DFT results

At the r2SCAN+rVV10 level, ordered Cs1.5Rb0.5NaAs (P3m1) shows a theoretical band gap of 0.62 eV.
At the HSE06 hybrid DFT level, Ca4YO(BO3)3 (Cm) shows a theoretical minimum direct energy gap of 6.25 eV and a theoretical band gap in the presence of spin-orbit coupling of 6.25 eV.
At the r2SCAN meta-GGA level, Al3Cr4Sc2C3 (C2/c) (remark: metallic, and in good metals electrons carry most of the heat) shows a Pugh's ratio B/G of 1.23, a longitudinal elastic wave velocity (v_l) of 8.02 km s⁻¹, a shear sound velocity of 5.01 km s⁻¹, a v_m of 5.52 km s⁻¹, a Θ_D of 703 K and a κ_min of 1.8 W/m·K.
At the r2SCAN meta-GGA level, Be2ZnTe3 (Cc) shows an E_hull of 10 meV atom⁻¹, an atomisation energy per atom of 3.14 eV atom⁻¹, a volumetric mass density of 5.27 g/cm^3 and a ΔE_f with SOC of -0.479 eV atom⁻¹.
According to r2SCAN meta-GGA, PtRuFeV (Pmmm) has a G-modulus of 106 GPa, an E of 273 GPa, a Poisson coefficient of 0.28, a volumetric mass density of 12.2 g/cm^3, a bulk modulus −V(∂P/∂V) of 210 GPa and a universal elastic anisotropy (A_U) of 1.2.
At the r2SCAN meta-GGA level, BiMgBaF (P4/nmm) (+1% biaxial strain in the (001) plane) shows an average volume per atom of 27.2 Å3/atom.
According to r2SCAN meta-GGA, Nb3V4W2 (P-3m1) has a Nb 4d PDOS at E_F (states/eV/Nb atom) of 0.87, a V 3d PDOS at E_F (states/eV/V atom) of 1.32 and a W 5d PDOS at E_F (states/eV/W atom) of 0.67.
At the r2SCAN + spin-orbit coupling level, CsKNaF3 (P21/m) shows a spin-orbit-induced spin splitting in the valence band of 0.00 meV, a valence-band spin-splitting coefficient α of 0.00 eV Å, a CB spin splitting of 0.00 meV and a spin-splitting coefficient α for conduction electrons of 0.00 eV Å.
At the r2SCAN+rVV10 level, a B1 LiF(100)/rhombohedral LiCoO2(0001) junction, lattice match 2 shows a work per unit area to separate the interface into two free surfaces of 0.714 J/m^2, a smallest cross-interface atomic separation of 1.80 Å and an interface dipole potential of 1.61 eV.
At the r2SCAN+rVV10 level, ZrScTe4 (P2/m) shows a bulk interlayer spacing of 6.65 Å and a minimum interatomic separation between neighbouring layers of 3.87 Å.
According to r2SCAN meta-GGA, Ga3CoSc3Si2 (P-62m) has an interband imaginary permittivity ε″ at 3 eV of 22 and an interband imaginary permittivity ε″ at 5 eV of 10.
According to SOGGA, VCo3Ga2 (P4/mmm) (remark: without LO-TO splitting) has a highest optical phonon frequency at Γ of 309 cm-1.
At the r2SCAN+rVV10 level, Ca16Bi31ScO64 (Cm) (remark: with spin-orbit coupling) shows an energy relative to competing phases of 45 meV atom⁻¹.
According to r2SCAN meta-GGA, Hg3Ac2O6 (C2/m) has an average electron effective mass of 0.53 m_e.
According to HSE06 hybrid DFT, ordered Cd0.75Hg0.25S0.5Se0.5 (R3m) has a theoretical min. direct gap of 1.137 eV.
According to r2SCAN meta-GGA, Sn2BaIF5 (Pmma) has a theoretical volume deformation potential of the band gap a_V of 2.53 eV and a theoretical a_V (lowest direct gap) of 2.53 eV.